Computed values

PBEsol gives Fe5Co4Ni intermetallic (space group P4/mmm) a volume of the unit cell of 109.8 Å³, a number of atoms in the cell of 10 and a volume per atom of 10.98 Å³.
optB88-vdW gives ordered Zr0.5Ti0.5Se1.5S1.5 (space group Pm) a volume of the conventional unit cell (8 atoms) of 176.2 Å³.
r2SCAN+SOC predicts that Au2Ag2In intermetallic (space group C2/m) has a unit cell volume (Z = 2) of 180.3 Å³.
r2SCAN predicts that NiCuAl3 (space group I4mm) has a conventional cell volume (10 atoms) of 131.5 Å³ and a volume per atom of 13.15 Å³.
r2SCAN gives NaSeO2F (space group P21/m) a unit cell volume of 147.8 Å³ and a number of formula units Z of 2.
HSE06+D3(BJ) gives Ga2Se2S (space group Cm) a conventional cell volume (Z = 4) of 425.5 Å³.
r2SCAN predicts that Sr2TeO5 (space group I4/mcm) has a cell volume of 508.8 Å³, a number of atoms in the cell of 32 and a volume per atom of 15.90 Å³.
r2SCAN+rVV10 gives MnScCrO8 (space group Pmmn) a volume of the conventional unit cell of 371.4 Å³ and a number of atoms in the cell of 22.